First-principles data

Hf1 Rh2 Si1 in Cmcm
functional: DFT (r2SCAN)
volumetric mass density: 11.34 g/cm³
energy above the convex hull of competing phases: 21 meV atom⁻¹
crystal binding energy relative to isolated atoms: 6.52 eV per atom
electronic density of states at the Fermi level N(E_F): 0.52 per eV per atom

Ba4 O5 Zn1 in I4
functional: hybrid DFT (HSE06)
volumetric mass density: 6.001 g/cm³
mean nearest-neighbor separation: 2.347 angstrom
a-axis length: 8.112 angstrom
lattice parameter c: 5.842 angstrom
average of the 6 shortest interatomic distances from the Ba site: 2.769 angstrom

Al2 Mg1 Se4 in I-4
functional: r²SCAN+rVV10
volumetric mass density: 3.72 g/cm³
energy above the convex hull of competing phases: -20 meV atom⁻¹
crystal binding energy relative to isolated atoms: 4.02 eV per atom

Ga2 Hg1 Se2 in P-6m2
functional: r²SCAN+rVV10
volumetric mass density: 6.29 g/cm³
crystal binding energy relative to isolated atoms: 2.94 eV per atom

Ba1 O5 Pd1 Y2 in P4/mbm
functional: DFT (r2SCAN)
volumetric mass density: 6.68 g/cm³
energy above the convex hull of competing phases: 5 meV atom⁻¹
crystal binding energy relative to isolated atoms: 6.13 eV per atom

Cu3Sn in Pm-3m
functional: DFT (r2SCAN)
volumetric mass density: 9.149 g/cm³
mean nearest-neighbor separation: 2.708 angstrom
a-axis length: 3.829 angstrom
average of the 12 shortest interatomic distances from the Sn site: 2.708 angstrom
measured: Cu3Sn (orthorhombic Cu3Ti type, Pmmn): density = 8.9 g/cm³

VMnAlC in P-3m1
functional: DFT (r2SCAN)
volumetric mass density: 5.20 g/cm³

amorphous silicon yttrium magnesium oxynitride (Y/(Si+Y+Mg) = 0.28, Mg/(Si+Y+Mg) = 0.06, N/(N+O) = 0.42)
functional: r²SCAN+rVV10
remark: a learned potential made the glass
gravimetric density: 3.595 g/cm³
Young's modulus (Y): 132.630 GPa
average cation CN: 4.761
average bond length d_avg: 1.969 angstrom
formation energy relative to the pure elements: -2.392 eV per atom

Ga1 Hf1 Pt2 in P63/mmc
functional: DFT (r2SCAN)
volumetric mass density: 15.59 g/cm³
mean nearest-neighbor separation: 2.644 angstrom
a-axis length: 4.271 angstrom
lattice parameter c: 8.606 angstrom
average of the 8 shortest interatomic distances from the Hf site: 2.851 angstrom

amorphous Hf0.49Si0.26La0.25O1.875
functional: r²SCAN+rVV10
remark: a learned potential made the glass
specific mass: 6.83 g/cm³

Pb3 Sc5 in P63/mcm
functional: DFT (r2SCAN)
volumetric mass density: 7.24 g/cm³

Mg1 Na4 O6 W1 in C2
functional: r²SCAN+rVV10
volumetric mass density: 4.94 g/cm³
energy above the convex hull of competing phases: 12 meV atom⁻¹
crystal binding energy relative to isolated atoms: 4.98 eV per atom